Q: What does GGA-PBEsol give for CoCuGe₂ (Pnnm)?
A: The volume of the unit cell (8 atoms) is 112.1 Å³.

Task: estimate the SevenNet-0 (machine-learned potential) result for W₂N (Pnnm).
Answer: volume of the unit cell (6 atoms) 73.88 Å³ and volume per atom 12.31 Å³